First-principles data

According to r²SCAN, Hf6Co5Pt (Cmmm) has an energy above hull of 40 meV/atom, a cohesive energy of 6.13 eV/atom, a states at Fermi level of 0.49 per eV per atom, an unenhanced Sommerfeld coefficient of 13.9 mJ/(mol K²), a density of 13.18 g/cm³ and a formation energy with spin-orbit coupling of -0.517 eV/atom.
At the r²SCAN level, PdBiAs2 (C2/m) shows an energy above hull of 102 meV/atom, a cohesive energy of 3.19 eV/atom, a states at Fermi level of 0.32 per eV per atom, an unenhanced Sommerfeld coefficient of 3.00 mJ/(mol K²), a density of 8.70 g/cm³ and a formation energy with spin-orbit coupling of -0.132 eV/atom.
At the r²SCAN level, B2BaCaPd8 (P6/mmm) shows an energy above hull of 0.0 meV/atom, a cohesive energy of 4.67 eV/atom, a states at Fermi level of 0.31 per eV per atom, an unenhanced Sommerfeld coefficient of 8.6 mJ/(mol K²) and a density of 8.73 g/cm³.
According to r²SCAN, ScAgIn (P63/mmc) has an energy above hull of 24 meV/atom, a cohesive energy of 3.48 eV/atom, a states at Fermi level of 0.60 per eV per atom, an unenhanced Sommerfeld coefficient of 4.23 mJ/(mol K²) and a density of 7.16 g/cm³.
At the r²SCAN level, CaNiSr3 (Pm-3m) shows an energy above hull of 100 meV/atom, a cohesive energy of 2.37 eV/atom, a states at Fermi level of 0.65 per eV per atom, an unenhanced Sommerfeld coefficient of 7.60 mJ/(mol K²) and a density of 2.87 g/cm³.
At the r²SCAN+rVV10 level, LaTe8Y6 (Fm-3m) shows an energy above hull of 31 meV/atom, a cohesive energy of 5.00 eV/atom, a states at Fermi level of 0.38 per eV per atom, an unenhanced Sommerfeld coefficient of 13.7 mJ/(mol K²), a density of 6.08 g/cm³ and a formation energy with spin-orbit coupling of -1.636 eV/atom.
At the r²SCAN level, AuMgRhZn (F-43m) shows an energy above hull of 68 meV/atom, a cohesive energy of 3.47 eV/atom, a states at Fermi level of 0.54 per eV per atom, an unenhanced Sommerfeld coefficient of 5.12 mJ/(mol K²), a density of 10.84 g/cm³ and a formation energy with spin-orbit coupling of -0.464 eV/atom.
According to r²SCAN, InSn2 (I4/mmm) has an energy above hull of 160 meV/atom, a cohesive energy of 2.81 eV/atom, a states at Fermi level of 0.46 per eV per atom, an unenhanced Sommerfeld coefficient of 3.27 mJ/(mol K²), a density of 7.21 g/cm³ and a formation energy with spin-orbit coupling of 0.164 eV/atom.
At the r²SCAN level, Rh5Sc6Zn (Immm) shows an energy above hull of 24 meV/atom, a cohesive energy of 5.34 eV/atom, a states at Fermi level of 0.49 per eV per atom, an unenhanced Sommerfeld coefficient of 13.9 mJ/(mol K²) and a density of 6.98 g/cm³.
According to r²SCAN, Al6GaRu5 (Immm) has an energy above hull of 8 meV/atom, a cohesive energy of 5.36 eV/atom, a states at Fermi level of 0.15 per eV per atom, an unenhanced Sommerfeld coefficient of 4.2 mJ/(mol K²) and a density of 7.56 g/cm³.
According to r²SCAN, B7FeHf3 (Cmcm) has an energy above hull of 83 meV/atom, a cohesive energy of 6.94 eV/atom, a states at Fermi level of 0.27 per eV per atom, an unenhanced Sommerfeld coefficient of 7.0 mJ/(mol K²), a density of 10.43 g/cm³ and a formation energy with spin-orbit coupling of -0.840 eV/atom.
At the r²SCAN level, MgRh2Sn4 (R-3m) shows an energy above hull of 27 meV/atom, a cohesive energy of 4.04 eV/atom, a states at Fermi level of 0.42 per eV per atom, an unenhanced Sommerfeld coefficient of 6.86 mJ/(mol K²), a density of 7.64 g/cm³ and a formation energy with spin-orbit coupling of -0.374 eV/atom.
At the r²SCAN level, NiPtRh6 (P4/mmm) shows an energy above hull of 45 meV/atom, a cohesive energy of 5.36 eV/atom, a states at Fermi level of 1.18 per eV per atom, an unenhanced Sommerfeld coefficient of 22.16 mJ/(mol K²), a density of 13.23 g/cm³ and a formation energy with spin-orbit coupling of 0.008 eV/atom.
At the r²SCAN level, FeCo5 (P-62m) shows an energy above hull of 131 meV/atom, a cohesive energy of 4.66 eV/atom, a states at Fermi level of 1.13 per eV per atom, an unenhanced Sommerfeld coefficient of 15.90 mJ/(mol K²) and a density of 8.93 g/cm³.
According to r²SCAN, Ge2LaPaPt2 (P-3m1) has an energy above hull of 0.0 meV/atom, a cohesive energy of 6.00 eV/atom, a states at Fermi level of 0.35 per eV per atom, an unenhanced Sommerfeld coefficient of 4.92 mJ/(mol K²), a density of 11.58 g/cm³ and a formation energy with spin-orbit coupling of -1.106 eV/atom.
At the r²SCAN level, IrRh3 (I4/mmm) shows an energy above hull of 3 meV/atom, a cohesive energy of 5.88 eV/atom, a states at Fermi level of 1.10 per eV per atom, an unenhanced Sommerfeld coefficient of 10.36 mJ/(mol K²), a density of 15.05 g/cm³ and a formation energy with spin-orbit coupling of -0.026 eV/atom.
At the r²SCAN level, ErFe4Ge2 (Pnnm) shows an energy above hull of 34 meV/atom, a states at Fermi level of 0.45 per eV per atom, an unenhanced Sommerfeld coefficient of 7.35 mJ/(mol K²), a density of 8.57 g/cm³ and a net moment without 4f moments of 9.71 μB per formula unit.
At the r²SCAN level, CuGa2Pt9 (P4/mmm) shows an energy above hull of 38 meV/atom, a cohesive energy of 5.39 eV/atom, a states at Fermi level of 0.91 per eV per atom, an unenhanced Sommerfeld coefficient of 25.7 mJ/(mol K²), a density of 18.35 g/cm³ and a formation energy with spin-orbit coupling of -0.301 eV/atom.
At the r²SCAN level, Al3Ti6V (P21/m) shows an energy above hull of 37 meV/atom, a cohesive energy of 4.64 eV/atom, a states at Fermi level of 0.69 per eV per atom, an unenhanced Sommerfeld coefficient of 16.3 mJ/(mol K²) and a density of 4.25 g/cm³.
At the r²SCAN level, AlCr5Ta6 (Immm) shows an energy above hull of 119 meV/atom, a cohesive energy of 5.69 eV/atom, a states at Fermi level of 0.78 per eV per atom, an unenhanced Sommerfeld coefficient of 22.0 mJ/(mol K²), a density of 12.69 g/cm³ and a formation energy with spin-orbit coupling of 0.026 eV/atom.
According to r²SCAN, AlNi6Ti (P4/mmm) has an energy above hull of 0.0 meV/atom, a cohesive energy of 4.98 eV/atom, a states at Fermi level of 0.57 per eV per atom, an unenhanced Sommerfeld coefficient of 10.80 mJ/(mol K²) and a density of 7.95 g/cm³.
According to r²SCAN, PtRh4SnZn2 (P4/mmm) has an energy above hull of 103 meV/atom, a cohesive energy of 4.54 eV/atom, a states at Fermi level of 0.47 per eV per atom, an unenhanced Sommerfeld coefficient of 8.80 mJ/(mol K²), a density of 12.21 g/cm³ and a formation energy with spin-orbit coupling of -0.334 eV/atom.
At the r²SCAN level, NiS4Sc6 (Cmcm) shows an energy above hull of 3 meV/atom, a cohesive energy of 5.33 eV/atom, a states at Fermi level of 0.46 per eV per atom, an unenhanced Sommerfeld coefficient of 11.9 mJ/(mol K²) and a density of 3.76 g/cm³.
At the r²SCAN level, Au2FeZr6 (P-62m) shows an energy above hull of 78 meV/atom, a cohesive energy of 5.35 eV/atom, a states at Fermi level of 1.04 per eV per atom, an unenhanced Sommerfeld coefficient of 22.05 mJ/(mol K²), a density of 9.09 g/cm³ and a formation energy with spin-orbit coupling of -0.306 eV/atom.